DFT results

Compound  Functional  Grain-boundary segregation free energy ΔG_seg [eV]  Segregation energy at the most favorable site [eV]  Excess volume per solute atom [Å³]
Al solute in Cu at 600 K  DFT-r2SCAN  -0.137  -0.232  2.64
W solute in Ni at 600 K  DFT-r2SCAN  -0.230  -0.294  5.21